Tb₄N₂Se₃ (No. 12), evaluated at temperature T = 600 K by r2SCAN meta-GGA -> lattice thermal conductivity within one 100 nm grain (a) 1.4 W/(m K), lattice thermal conductivity within one 100 nm grain (b) 2.6 W/(m K), lattice thermal conductivity within one 100 nm grain (c) 1.5 W/(m K)
Sr₂FeCrAsO₃ (No. 129), evaluated at temperature T = 300 K by r2SCAN meta-GGA -> lattice thermal conductivity within one 100 nm grain (a) 4.8 W/(m K), lattice thermal conductivity within one 100 nm grain (b) 4.8 W/(m K), lattice thermal conductivity within one 100 nm grain (c) 1.6 W/(m K)